First-principles data

[PBEsol] TiAgCuAl (space group P4mm): cell volume (4 atoms) = 58.95 Å³
[PBEsol] indium monoselenide (space group P63mc): unit cell volume = 123.1 Å³, number of atoms in the cell = 4
[PBEsol] Ca2FeIr4Ge3 (space group P-4m2): volume of the conventional unit cell (Z = 1) = 174.3 Å³, volume per atom = 17.43 Å³
[r2SCAN] Pd3Cu2AgIn2 (space group R3m): conventional cell volume (hexagonal axes) = 375.5 Å³, number of formula units Z = 3
[PET-OMat-S (machine-learned potential)] FeIn (space group Cmmm): cell volume (12 atoms) = 220.3 Å³, volume per atom = 18.36 Å³
[r2SCAN] Co3Ru (space group P-6m2): conventional cell volume (Z = 1) = 46.28 Å³, volume per atom = 11.57 Å³
[r2SCAN] CaLaMg2Au3Te2 (space group P4/nmm): unit cell volume = 467.3 Å³, number of formula units Z = 2, volume per atom = 25.96 Å³
[r2SCAN+rVV10] CaLaTe2 (space group P4/mmm): conventional cell volume = 131.8 Å³, number of atoms in the cell = 4
[Vashishta (force field)] zinc-blende indium phosphide: conventional cell volume = 202.1 Å³, number of atoms in the cell = 8, volume per atom = 25.26 Å³
[PET-OMat-S (machine-learned potential)] La4Pb3 (space group I-43d): unit cell volume = 978.3 Å³, number of atoms in the cell = 28, volume per atom = 34.94 Å³
[r2SCAN] CaRhCuZn3 (space group P-6m2): cell volume V = 98.52 Å³, number of atoms in the cell = 6, volume per atom = 16.42 Å³
[r2SCAN+D3(BJ)] RhAlBr6 (space group C2): volume of the unit cell = 425.0 Å³, number of atoms in the cell = 16, volume per atom = 26.56 Å³
[r2SCAN] Ag3Zn4F12 (space group Im-3): cell volume V = 488.7 Å³, number of formula units Z = 2, volume per atom = 12.86 Å³
[r2SCAN+rVV10] SnSi2CGe2 (space group P3m1): cell volume V = 109.4 Å³, number of formula units Z = 1
[PET-OMAD-S (machine-learned potential)] ScNbO4 (space group I41/a): cell volume = 258.7 Å³, number of formula units Z = 4
[MACE-MPA-0 (machine-learned potential)] lanthanum tantalate (space group P2/c): unit cell volume = 168.9 Å³, number of formula units Z = 2, volume per atom = 14.07 Å³